DFT results

Crystal, Space group, System, Theory, Result
ScIn3S6, P21/m, -, HSE06, calculated least direct gap 2.30 eV; calculated band gap with spin-orbit coupling 2.06 eV
NaNbAs2O7, P1, -, r2SCAN, electron effective mass 4.40 m_e
LiGaBr4, P21/c, "(010) surface, ending in Li over Br, from the bulk band edges", r²SCAN+rVV10, surface electron affinity 3.5 eV
In₃P₂As, No. 5, -, PBEsol, lowest optical phonon at the zone centre (negative if imaginary) 56.87 cm⁻¹
PbNa₂GeCl₆, No. 146, -, r²SCAN+rVV10, volume 27 Å³/atom
Ca3NbO5, P-1, -, r2SCAN, volume 14 Å³/atom
TiCu₂Se₃, No. 12, evaluated at temperature T = 300 K, r2SCAN, lattice thermal conductivity 2.3 W/(m K); isotopically pure lattice thermal conductivity 2.3 W/(m K); lattice thermal conductivity in 100 nm grains 1.4 W/(m K); lattice thermal diffusivity 1.1 mm²/s; isochoric heat capacity 2.00 MJ/(m³ K); heat capacity weighted anharmonic linewidth percent of frequency 3.6
CrScK₂O₄, No. 10, -, r²SCAN+U, energy above hull 23 meV/atom; density 3.87 g/cm³